Simulation summary

At the DFT (r2SCAN) level, CaGa2Ge (space group Pnma, no. 62) shows an electrons per atom (filled shells, Ga 4s) of 1.2, a band centre from the Fermi level (filled shells, Ga 4s) of -6.79 eV, an electrons per atom (filled shells, Ga 4p) of 2.4, a band centre from the Fermi level (filled shells, Ga 4p) of -3.56 eV, an electrons per atom (filled shells, Ge 4s) of 1.4 and a band centre from the Fermi level (filled shells, Ge 4s) of -8.75 eV. At the r²SCAN with HSE06 band edges level, In vacancy in In3GaO6 (space group R-3) (in the growth that favours it most) shows a formation energy with Fermi level at valence band top (charge +1) of 4.21 eV, a formation energy with Fermi level at valence band top (charge 0) of 5.56 eV, a formation energy with Fermi level at valence band top (charge -2) of 9.23 eV and a formation energy with Fermi level at valence band top (charge -3) of 11.32 eV. At the hybrid DFT (HSE06) level, NaAcCoO4 (space group P21/m) shows a theoretical band gap of 3.1 eV. According to DFT (r2SCAN), BaPdSiSn2 (space group I4mm, no. 107) has a bulk modulus of 69 GPa. At the DFT (r2SCAN) level, LuRh3 (space group Pm-3m) shows a nearest neighbours (Lu–Rh) of 2.81 Å. At the DFT (r2SCAN) level, CaAlLaGa (space group F-43m) (on the lattice of CaMgLaGa) shows a density of states within about 0.2 eV of the Fermi level of 0.664 states/eV per atom, a mean Fermi velocity of 5.209 10⁵ m/s, a Drude plasma energy (mean over directions) of 4.500 eV and a resistivity times mean free path, ρλ (mean over directions) of 15.17 10⁻¹⁶ Ω m². According to r²SCAN+rVV10, Cmce Bi2TeO6(010) on C2/c BiVO4(010) has a work of separation of 1.51 J/m², a shortest distance across of 2.34 Å and an interface dipole of -0.506 eV. At the r²SCAN+U+rVV10 level, GeMgO6Te (space group P321, no. 150) shows a volume of 10 Å³ per atom. At the DSH level, BaHf2O6Pb (space group Imm2, no. 44) shows a theoretical band gap of 5.6 eV. At the DFT (r2SCAN) level, LuTe2 (space group C2/m, no. 12) shows a density of 7.35 g/cm³, an energy above competing phases of 90 meV/atom and a cohesive energy of 4.16 eV/atom. At the r²SCAN+rVV10 level, Ba2MnSe5Zr (space group Cmc21, no. 36) (temp. 600 K) shows a lattice thermal conductivity of 0.72 W/(m K), an isotopically pure lattice thermal conductivity of 0.72 W/(m K), a lattice thermal conductivity in 100 nm grains of 0.64 W/(m K), a lattice thermal diffusivity of 0.49 mm²/s, an isochoric heat capacity of 1.46 MJ/(m³ K) and a heat capacity weighted anharmonic linewidth percent of frequency of 6.7. According to HSE06 with spin–orbit coupling, orthorhombic PdSe2 has a undoped conductivity over relaxation time (300 K) of 6.2e-05 ×10¹⁸ per Ω m s, a undoped conductivity over relaxation time (600 K) of 0.039 ×10¹⁸ per Ω m s and a undoped conductivity over relaxation time (900 K) of 0.42 ×10¹⁸ per Ω m s. According to r²SCAN+rVV10 with HSE06 band edges, the I4/m Ti5Se4(110)/Pnma BaCu2Se2(100) interface (remark: this method failed a lab check: a barrier's change between two metals on one substrate) has an electron barrier of 0.80 eV and a hole barrier of 0.89 eV. At the r²SCAN+U level, MgMoO6Ta (space group P42nm, no. 102) shows a sizes of spin moments (with spin-orbit coupling, Mo) of 0.55 μB and a net spin moment (with spin-orbit coupling) of 1.00 μB per formula unit. At the DFT (r2SCAN) level, Ga5Sr6 (space group Immm, no. 71) shows a states at the Fermi level per eV per atom of its element (Sr 4d) of 0.30, a states at the Fermi level per eV per atom of its element (Ga 4s) of 0.020 and a states at the Fermi level per eV per atom of its element (Ga 4p) of 0.48. According to r²SCAN+rVV10, the P63mc CdBr2(0001) [4H polytype]/P42/mnm MgF2(101) interface has a work of separation of 0.188 J/m², a shortest distance across of 2.99 Å and an interface dipole of -0.395 eV. At the r²SCAN+rVV10 level, Fm-3m Cu(100) on Fd-3m PrPt2(100) shows a work of separation of 3.07 J/m², a shortest distance across of 2.52 Å and a contact potential of 0.397 eV. According to r²SCAN+U+rVV10, TlCaTiCl6 (space group C2/c) has a sizes of spin moments (with spin-orbit coupling, Ti) of 0.84 μB and a net spin moment (with spin-orbit coupling) of 1.00 μB per formula unit. According to hybrid DFT (HSE06), calcium-site lanthanum (La_Ca) in scheelite-type CaO4W (remark: further charges may be stable) has a transition level above valence band (+1/0) of 4.94 eV and a transition level below conduction band (+1/0) of 0.74 eV. According to r²SCAN+rVV10 with HSE06 band edges, the Pm-3m FeNi3(110)/Pmc21 ScAlN2(110) [wurtzite (10-10)] interface (remark: this method failed a lab check: a barrier's change between two metals on one substrate) has an electron barrier of 1.84 eV and a hole barrier of 2.37 eV. At the HSE12s level, Nd2P2PdPt (space group P-6m2, no. 187) (at the lattice parameters of La2PtPdP2) shows a density of states within about 0.2 eV of the Fermi level of 0.244 states/eV per atom, a spin polarisation near the Fermi level of 43.78 % and a largest spin moment on one atom of 3.057 μB. At the WC level, B2 CoGa (space group Pm-3m) shows a density of states within about 0.2 eV of the Fermi level of 0.716 states/eV per atom and a mean Fermi velocity of 2.605 10⁵ m/s. According to DFT (r2SCAN), CoTe (space group P63/mmc, no. 194) has a net moment of 0.0 μB per atom. According to DFT (PBEsol), CdGe2 (space group R-3m) (on the lattice of MgGe2) has a mean distance to the nearest neighbour of 2.652 Å and a mean distance from the Cd site to its 8 nearest neighbours of 2.872 Å.